Mg4Te3Se (P-4m2, no. 115), conduction electrons; PBEsol on HSE06 bands + spin-orbit coupling; μ_drift (∥ a, 300 K) 320 cm²/Vs; drift mobility μ_c along c at room temperature 320 cm²/Vs